Calculated properties

r2SCAN meta-GGA run on V2P5 (Pnma) finished: energy above hull (E_hull) = 63 meV atom⁻¹, cohesive energy E_c = 4.27 eV atom⁻¹, total density of states (TDOS) at E_F = 0.39 per eV per atom, unrenormalized Sommerfeld coefficient γ_0 = 6.51 mJ/(mol K²), density = 4.37 g/cc
r2SCAN meta-GGA run on Al2FeZr6H10 (P-62c) finished: energy above hull (E_hull) = 130 meV atom⁻¹, cohesive energy E_c = 4.12 eV atom⁻¹, total density of states (TDOS) at E_F = 0.28 per eV per atom, unrenormalized Sommerfeld coefficient γ_0 = 12.3 mJ/(mol K²), density = 5.47 g/cc
r2SCAN meta-GGA run on RbMnO4 (rubidium permanganate) (Pnma) finished: C_v(50 K) = 48.6 J/(mol K), C_v(100 K) = 70.2 J/(mol K), C_v(200 K) = 95.4 J/(mol K), C_v(298 K) = 111.0 J/(mol K), C_v(600 K) = 134.4 J/(mol K), C_v(1000 K) = 143.4 J/(mol K)
r²SCAN+U run on Ni(BF4)F (C2/c) finished: C_v(50 K) = 28.7 J/(mol K), C_v(100 K) = 61.6 J/(mol K), C_v(200 K) = 102.2 J/(mol K), C_v(298 K) = 124.6 J/(mol K), C_v(600 K) = 155.4 J/(mol K), C_v(1000 K) = 166.6 J/(mol K)
r2SCAN meta-GGA run on WCe2C2 (P42/mnm) finished: energy above hull (E_hull) = 0.0 meV atom⁻¹, cohesive energy E_c = 6.57 eV atom⁻¹, total density of states (TDOS) at E_F = 1.00 per eV per atom, unrenormalized Sommerfeld coefficient γ_0 = 11.75 mJ/(mol K²), density = 9.65 g/cc, formation energy with SOC = -0.342 eV atom⁻¹
PBEsol+DMFT run on NiAg5 (Cmmm) finished: Sommerfeld constant = 10.212 mJ/(mol K²)
r2SCAN meta-GGA run on Pr2O2CN2 (P-3m1) finished: C_v(50 K) = 22.4 J/(mol K), C_v(100 K) = 61.6 J/(mol K), C_v(200 K) = 107.8 J/(mol K), C_v(298 K) = 130.2 J/(mol K), C_v(600 K) = 154.7 J/(mol K), C_v(1000 K) = 165.2 J/(mol K)
PET-MAD, harmonic, on a structure that the potential relaxed and DFT didn't run on La2SiN2S2 (C2/c) finished: upper edge divided by lower edge of the lowest-frequency gap in the phonon spectrum computed with a machine-learning force field (1 without a gap) = 1.04, vibrational zero-point energy calculated with a machine learning force field = 60.2 meV atom⁻¹, vibrational entropy at 298 K from a machine-learning potential = 185.5 J/(mol K)
r2SCAN meta-GGA run on Ga3InPt4La2 (P-4m2) finished: energy above hull (E_hull) = 13 meV atom⁻¹, cohesive energy E_c = 5.18 eV atom⁻¹, total density of states (TDOS) at E_F = 0.70 per eV per atom, unrenormalized Sommerfeld coefficient γ_0 = 16.5 mJ/(mol K²), density = 11.31 g/cc, formation energy with SOC = -1.008 eV atom⁻¹
r2SCAN meta-GGA run on Ga8NiMg2 (P4/mmm) finished: energy above hull (E_hull) = 77 meV atom⁻¹, cohesive energy E_c = 2.91 eV atom⁻¹, total density of states (TDOS) at E_F = 0.32 per eV per atom, unrenormalized Sommerfeld coefficient γ_0 = 8.1 mJ/(mol K²), density = 5.99 g/cc
r2SCAN meta-GGA run on Mn3C (Pnma) finished: C_v(50 K) = 11.6 J/(mol K), C_v(100 K) = 40.8 J/(mol K), C_v(200 K) = 72.8 J/(mol K), C_v(298 K) = 85.2 J/(mol K), C_v(600 K) = 95.6 J/(mol K), C_v(1000 K) = 98.4 J/(mol K); vs experimental value: heat capacity = 93.43 J/(mol K) (298.15 K)
r2SCAN meta-GGA run on Pt6Rh5W (Immm) finished: energy above hull (E_hull) = 41 meV atom⁻¹, cohesive energy E_c = 5.91 eV atom⁻¹, total density of states (TDOS) at E_F = 1.18 per eV per atom, unrenormalized Sommerfeld coefficient γ_0 = 33.2 mJ/(mol K²), density = 17.68 g/cc, formation energy with SOC = -0.137 eV atom⁻¹